{"formula": "Al₆Fe₆Ti", "sg": "Immm", "xc": "r2SCAN", "bulk modulus B [GPa]": 136}
{"formula": "PtNi₂", "sg": "I4/mmm", "xc": "r2SCAN", "bulk modulus B [GPa]": 228}
{"formula": "Mn₂Ge", "sg": "P6₃/mmc", "xc": "r2SCAN", "bulk modulus B [GPa]": 87}
{"formula": "V₄MgO₈", "sg": "Cm", "xc": "r2SCAN+U", "bulk modulus B [GPa]": 137}
{"formula": "GaAgCa", "sg": "Imm2", "xc": "r2SCAN", "bulk modulus B [GPa]": 59}
{"formula": "Ba3BiFe2O8", "sg": "P-3m1", "xc": "r2SCAN+U", "bulk modulus B [GPa]": 86}
{"formula": "Zn₂Ca", "sg": "Imma", "xc": "vdW-DF2, Reuss's bound, as under hydrostatic pressure", "bulk modulus B [GPa]": 33}
{"formula": "Hg₃Te₂S", "sg": "Imm2", "xc": "r2SCAN+rVV10", "bulk modulus B [GPa]": 48}
{"formula": "Zn₅Sc₄La", "sg": "P4/mmm", "xc": "r2SCAN", "bulk modulus B [GPa]": 73}
{"formula": "Zn₃Mg₃La₂", "sg": "R3m", "xc": "r2SCAN", "bulk modulus B [GPa]": 51}
{"formula": "TaAlS₄", "sg": "P2/m", "xc": "r2SCAN+rVV10", "bulk modulus B [GPa]": 40}
{"formula": "YMoO4", "sg": "C2/c", "xc": "PBEsol", "bulk modulus B [GPa]": 165}
{"formula": "Ta₂TiScC₄", "sg": "P2/m", "xc": "r2SCAN", "bulk modulus B [GPa]": 270}
{"formula": "La₅P₄Te", "sg": "Immm", "xc": "r2SCAN+rVV10", "bulk modulus B [GPa]": 75}
{"formula": "Ir₇Ca₄As₆", "sg": "Im-3m", "xc": "r2SCAN", "bulk modulus B [GPa]": 145}
{"formula": "Co₃LaSi₂", "sg": "P6/mmm", "xc": "r2SCAN", "bulk modulus B [GPa]": 164}